BaLaCuTeSe₂ (Cmcm) by r2SCAN+SOC (remark: The undoped crystal's own electrons and holes change the coefficient by 10 μV/K or more up to 10¹⁸ per cm³ at 900 K, and the second set's often at heavier doping and lower temperature too. Those values hang on the gap, and on giving electrons and holes the same relaxation time. r2SCAN usually makes a gap too narrow. HSE06 gives these bands a gap of 1.56 eV) → Seebeck coefficient Sa of the undoped material at 600 K -125 μV/K, Seebeck coefficient Sa of the undoped material at 900 K -182 μV/K, Seebeck coefficient Sb of the undoped material at 600 K -764 μV/K, Seebeck coefficient Sb of the undoped material at 900 K -596 μV/K, thermopower S (undoped, c direction, 600 K) -139 μV/K, thermopower S (undoped, c direction, 900 K) -193 μV/K